DFT results

compound & symmetry & theory & remark & result \\
\hline
Ba$_{3}$HfZr$_{2}$P$_{6}$ & C2/m, #12 & HISS & - & conventional cell volume (24 atoms) 592.1 Å³ \\
Li$_{3}$PtTl & R3m, #160 & r²SCAN & - & conventional cell volume (hexagonal axes) 243.9 Å³; number of formula units Z 3 \\
ordered Cd$_{0.4}$Hg$_{0.6}$S$_{0.2}$Te$_{0.8}$ & Cm, #8 & PET-MAD-S 1.6 (machine-learned potential) & - & conventional cell volume (20 atoms) 665.6 Å³; volume per atom 33.28 Å³ \\
HgZn$_{2}$O$_{3}$ & Cm, #8 & AM05 & - & conventional cell volume (Z = 4) 324.4 Å³ \\
Al$_{2}$CrF$_{9}$ & P$\bar{3}$m1, #164 & r2SCAN+U & - & conventional cell volume 148.0 Å³; number of formula units Z 1 \\
GaN & P6$_{3}$/mmc, #194 & PET-OMat-S (machine-learned potential) & - & conventional cell volume 46.48 Å³; number of atoms in the cell 4; volume per atom 11.62 Å³ \\
Pb2Hg4Se3S3 & P1 & GGA-PBEsol & doubtful: it relaxed to a cell whose proportions differ from the given one's by over 8% & conventional cell volume 344.7 Å³; number of atoms in the cell 12 \\
MoO & P4$_{2}$/mmc, #131 & r2SCAN+U & - & conventional cell volume 57.16 Å³; number of formula units Z 2; volume per atom 14.29 Å³ \\
Au & Im$\bar{3}$m, #229 & GGA-PBE & - & conventional cell volume 35.95 Å³; number of atoms in the cell 2; volume per atom 17.98 Å³ \\
CuIn$_{2}$ & C2/m, #12 & GGA-PBE & - & conventional cell volume 128.9 Å³; number of formula units Z 2; volume per atom 21.48 Å³ \\
Na$_{2}$NiF$_{4}$ & Pbam, #55 & PBE+U & - & conventional cell volume 173.0 Å³; number of formula units Z 2 \\
Sn$_{3}$Te$_{2}$Se & C2/c, #15 & r2SCAN+rVV10 & - & conventional cell volume (Z = 4) 721.0 Å³ \\
antifluorite Na$_{2}$Se & - & OFR2 & - & conventional cell volume 302.5 Å³; number of atoms in the cell 12 \\
Cs$_{4}$Au$_{3}$Cl & I4/mmm, #139 & r²SCAN & - & conventional cell volume 752.3 Å³; number of atoms in the cell 16 \\
Ga$_{2}$Si$_{2}$O$_{7}$ & P2$_{1}$/c, #14 & r2SCAN+rVV10 & - & conventional cell volume 238.5 Å³; number of formula units Z 2 \\
Ca3CuAl3Sn2 & P-62m & GGA-PBEsol & - & conventional cell volume 198.9 Å³; number of formula units Z 1 \\
NaClF$_{2}$ & P6$_{3}$/mmc, #194 & r²SCAN & - & conventional cell volume (8 atoms) 134.1 Å³ \\
ordered In$_{0.5}$Ga$_{0.5}$P & Cmmm, #65 & GFN1-xTB (tight binding) & - & conventional cell volume 407.1 Å³; number of atoms in the cell 16; volume per atom 25.44 Å³ \\
ZrNiCuIn & F-43m & DFT-LDA & - & conventional cell volume (16 atoms) 239.6 Å³ \\
CsCr$_{2}$Te$_{4}$ & P2/m, #10 & r²SCAN & - & conventional cell volume 246.3 Å³; number of formula units Z 1 \\
Cs$_{2}$RbLuH$_{6}$ & Fm$\bar{3}$m, #225 & r²SCAN & - & conventional cell volume 906.4 Å³; number of atoms in the cell 40 \\
ordered Mg$_{0.2}$Zn$_{0.8}$Te & R3m, #160 & PET-OMat-S (machine-learned potential) & - & conventional cell volume (hexagonal axes) 915.9 Å³; number of atoms in the cell 30 \\
MnBi$_{2}$SnO$_{6}$ & Cm, #8 & SevenNet-0 (machine-learned potential) & - & conventional cell volume (20 atoms) 306.9 Å³; volume per atom 15.34 Å³ \\
PdSe$_{2}$Br$_{6}$ & P$\bar{1}$, #2 & SevenNet-0+D3(BJ) (machine-learned potential) & doubtful: it relaxed to a cell whose proportions differ from the given one's by over 8% & conventional cell volume 273.8 Å³; number of atoms in the cell 9 \\